hexagonal-diamond Ge (space group P63/mmc) (+1.5% shear strain between [0001] and [11-20]) was studied in LDA, where its lowest ω_opt(Γ) (< 0 if imaginary) equals 51.71 cm-1.
Within r²SCAN, FeRuTe4 (iron ruthenium telluride) (space group P2/m) is found to have a √⟨u²⟩ per Cartesian component for Fe at 298 K of 0.062 Å, a √⟨u²⟩ per Cartesian component for Ru at 298 K of 0.057 Å and a √⟨u²⟩ per Cartesian component for Te at 298 K of 0.063 Å.